Calculated properties

Eliashberg theory (on r2SCAN's linear response, with PBEsol's spin-orbit correction) predicts that A15 W3Si has a linear specific heat coefficient γ_el (r2SCAN, incl. any SOC correction) of 5.41 mJ/(mol K²), an anisotropic Migdal–Eliashberg critical temperature T_c (r²SCAN, SOC-corrected where applicable) of 1.1 K, a r2SCAN electron-phonon coupling constant λ including any spin-orbit correction of 0.47, a T_c from the isotropic Eliashberg equations using r2SCAN with any SOC correction applied of 1.1 K, an intrinsic London penetration depth from r²SCAN, with any correction for spin-orbit coupling of 42 nm and an intrinsic coherence length ξ_0 (r²SCAN, SOC-corrected where applicable) of 606 nm.
r2SCAN with the coupling to phonons predicts that ScAl2Ge (I4/mmm) has a linear specific heat coefficient γ_el (r2SCAN, incl. any SOC correction) of 3.24 mJ/(mol K²).
Eliashberg theory (on r2SCAN's linear response, with PBEsol's spin-orbit correction) gives PtSbSe (P2_13) a linear specific heat coefficient γ_el (r2SCAN, incl. any SOC correction) of 5.73 mJ/(mol K²), an anisotropic Migdal–Eliashberg critical temperature T_c (r²SCAN, SOC-corrected where applicable) of 1.7 K, a r2SCAN electron-phonon coupling constant λ including any spin-orbit correction of 0.55, a T_c from the isotropic Eliashberg equations using r2SCAN with any SOC correction applied of 1.5 K, an intrinsic London penetration depth from r²SCAN, with any correction for spin-orbit coupling of 77 nm and an intrinsic coherence length ξ_0 (r²SCAN, SOC-corrected where applicable) of 245 nm.
r2SCAN with the coupling to phonons predicts that MgNbB4 (Pmmm) has a linear specific heat coefficient γ_el (r2SCAN, incl. any SOC correction) of 3.04 mJ/(mol K²).
Eliashberg theory (on r2SCAN's linear response, with PBEsol's spin-orbit correction) gives Th2PbC (R-3m) a linear specific heat coefficient γ_el (r2SCAN, incl. any SOC correction) of 9.53 mJ/(mol K²), an anisotropic Migdal–Eliashberg critical temperature T_c (r²SCAN, SOC-corrected where applicable) of 3.5 K, a total EPC strength of 0.79, a T_c from the isotropic Eliashberg equations using r2SCAN with any SOC correction applied of 3.0 K, an intrinsic London penetration depth from r²SCAN, with any correction for spin-orbit coupling of 64 nm and an intrinsic coherence length ξ_0 (r²SCAN, SOC-corrected where applicable) of 133 nm.
r2SCAN with the coupling to phonons predicts that LiNi2H4 (Cmcm) (spin-orbit: if heavy) has a linear specific heat coefficient γ_el (r2SCAN, incl. any SOC correction) of 3.35 mJ/(mol K²).
r2SCAN with the coupling to phonons predicts that Zr2Ni2Pd (Immm) (spin-orbit: if heavy) has a linear specific heat coefficient γ_el (r2SCAN, incl. any SOC correction) of 17.50 mJ/(mol K²).
r2SCAN with the coupling to phonons predicts that Cu8Al (I4/mmm) has a linear specific heat coefficient γ_el (r2SCAN, incl. any SOC correction) of 7.34 mJ/(mol K²).
r2SCAN with the coupling to phonons gives Nb4CoGe (P4/mcc) a linear specific heat coefficient γ_el (r2SCAN, incl. any SOC correction) of 18.76 mJ/(mol K²).
r2SCAN with the coupling to phonons gives FeB-type titanium monosilicide (Pnma) a linear specific heat coefficient γ_el (r2SCAN, incl. any SOC correction) of 1.22 mJ/(mol K²).
Eliashberg theory (on r2SCAN's linear response, with PBEsol's spin-orbit correction) predicts that HfTi2N3 (Immm) has a linear specific heat coefficient γ_el (r2SCAN, incl. any SOC correction) of 10.14 mJ/(mol K²), an anisotropic Migdal–Eliashberg critical temperature T_c (r²SCAN, SOC-corrected where applicable) of 11.5 K, a total EPC strength of 0.81, an isotropic Eliashberg T_c of 11.1 K, a spread of the SC gap Δ(k) over the FS (r2SCAN, incl. any SOC correction) of 44 % and an intrinsic London penetration depth from r²SCAN, with any correction for spin-orbit coupling of 38 nm.
Eliashberg theory (on r2SCAN's linear response, with PBEsol's spin-orbit correction) predicts that Ta5W4 (I4/mmm) has a linear specific heat coefficient γ_el (r2SCAN, incl. any SOC correction) of 22.28 mJ/(mol K²), an anisotropic Migdal–Eliashberg critical temperature T_c (r²SCAN, SOC-corrected where applicable) of 0.4 K, a total EPC strength of 0.41, an isotropic Eliashberg T_c of 0.3 K, an intrinsic London penetration depth from r²SCAN, with any correction for spin-orbit coupling of 41 nm and an intrinsic coherence length ξ_0 (r²SCAN, SOC-corrected where applicable) of 1643 nm.